DFT results

- CrTaO4 (I41md): HSE06 (remark: other calculations of this phase find no net moment) magnetic moment per formula unit 3.0 μB
- L12 VNi3 (Pm-3m): r2SCAN (remark: other calculations of this phase find no net moment) magnetic moment per formula unit 1.09 μB
- Rb₄CuVF₈ (#123): PBE+U (remark: another spin order may be lower) magnetic moment per formula unit 3.61 μB
- Ba₃MoO₆ (#14): r2SCANh total spin moment 0.00 μB per formula unit
- CoNiCu₅ (#8): vdW-DF-C09 (remark: another spin order may be lower) magnetic moment 1.32 μB/formula unit
- NaLi(BF4)2 (Ima2): r2SCAN0 magnetic moment 0.00 μB per formula unit
- K2Ni3Te4 (R-3m): PBE M_tot per f.u. 0.00 Bohr magnetons
- PdNi (#59): PBE (remark: another spin order may be lower) net magnetic moment 1.05 μB/formula unit
- ThRhGe (P-62m): r2SCAN magnetic moment 0.00 μB per formula unit
- MgZnP2Se6 (P21): r2SCAN+rVV10 total magnetic moment per formula unit 0.00 μB
- NdPa₂O₆ (#164): rev-vdW-DF2 (remark: 4f moments left out; the magnetic order is undecided) total spin moment per formula unit 0.00 μB
- CrIr₃ (#194): LDA (VWN) magnetic moment 0.34 μB/formula unit